DFT results

Q: What does r2SCAN+rVV10 with HSE06 band edges give for P-3m1 Mg3Nb6O11(01-12) on P63/mmc MoSe2(0001), fit 2?
A: The valence band offset (film relative to the substrate) is 0.249 eV and the conduction band offset (film relative to the substrate) is 0.0288 eV.

Task: estimate the r2SCAN+rVV10 with HSE06 band edges result for F-43m GaSb(100) on Fm-3m HgF2(100).
Answer: valence band offset (film relative to the substrate) 2.15 eV and conduction band offset (film relative to the substrate) 0.278 eV

Task: estimate the r2SCAN+rVV10 with HSE06 band edges result for tetragonal ZnSnP2(110)/cubic Cu3NbSe4(110).
Answer: valence band offset (film relative to the substrate) 0.0272 eV and conduction band offset (film relative to the substrate) -0.404 eV

Q: What does r2SCAN+rVV10 with HSE06 band edges give for Cc Cu2GeSe3(010) on Pnma CaTiO3(001)?
A: The valence band offset (film relative to the substrate) is 3.22 eV and the conduction band offset (film relative to the substrate) is -0.220 eV.

Q: What does r2SCAN+rVV10 with HSE06 band edges give for tetragonal ZnGeP2(110)/half-Heusler DyNiSb(110) (remark: 4f levels left out)?
A: The valence band offset (film relative to the substrate) is -0.493 eV and the conduction band offset (film relative to the substrate) is 0.943 eV.

Q: What does r2SCAN+rVV10 with HSE06 band edges give for orthorhombic MoO3(100)/monoclinic HfSe3(001)?
A: The valence band offset (film relative to the substrate) is -2.50 eV and the conduction band offset (film relative to the substrate) is -0.12 eV.

Task: estimate the r2SCAN+rVV10 with HSE06 band edges result for trigonal CaZn2P2(10-11)/cubic PbTiO3(100).
Answer: valence band offset (film relative to the substrate) 2.42 eV and conduction band offset (film relative to the substrate) 1.21 eV

Q: What does r2SCAN+rVV10 with dielectric-dependent hybrid r2SCAN band edges give for tetragonal MgSiAs2(110)/chalcopyrite MgGeP2(110) (remark: not checked against measurements)?
A: The valence band offset (film relative to the substrate) is 0.35 eV and the conduction band offset (film relative to the substrate) is 0.06 eV.

Q: What does r2SCAN+rVV10 with HSE06 band edges give for tetragonal KAgO(101)/hexagonal WS2(0001)?
A: The valence band offset (film relative to the substrate) is 0.522 eV and the conduction band offset (film relative to the substrate) is 1.98 eV.

Q: What does r2SCAN+rVV10 with HSE06 band edges give for orthorhombic Sr3As4(110)/stannite Ag2ZnSnS4(110), fit 2?
A: The valence band offset (film relative to the substrate) is 0.433 eV and the conduction band offset (film relative to the substrate) is 0.239 eV.

Task: estimate the r2SCAN+rVV10 with HSE06 band edges result for cubic PbS(100)/δ-UO3(100).
Answer: valence band offset (film relative to the substrate) 2.01 eV and conduction band offset (film relative to the substrate) 0.116 eV

Task: estimate the r2SCAN+rVV10 with HSE06 band edges result for tetragonal ZrO2(101)/zircon-type YVO4(100).
Answer: valence band offset (film relative to the substrate) -0.05 eV and conduction band offset (film relative to the substrate) 1.19 eV

Q: What does r2SCAN+rVV10 with HSE06 band edges give for Fm-3m NaBr(100) on I-4 ZnIn2Se4(100)?
A: The valence band offset (film relative to the substrate) is -0.196 eV and the conduction band offset (film relative to the substrate) is 3.33 eV.

Task: estimate the HSE06 result for tetragonal ZnSnAs2(110)/tetragonal InGaAs2(112) [zincblende (110)], fit 2 (remark: not checked against measurements).
Answer: valence band offset (film relative to the substrate) 0.01 eV and conduction band offset (film relative to the substrate) 0.09 eV

Q: What does r2SCAN+rVV10 with HSE06 band edges give for tetragonal LaOF(001)/cubic CrN(100)?
A: The valence band offset (film relative to the substrate) is -2.45 eV and the conduction band offset (film relative to the substrate) is 2.32 eV.

Q: What does r2SCAN+rVV10 with HSE06 band edges give for hexagonal GaN(10-10)/orthorhombic KAuO2(011)?
A: The valence band offset (film relative to the substrate) is 1.34 eV and the conduction band offset (film relative to the substrate) is 1.64 eV.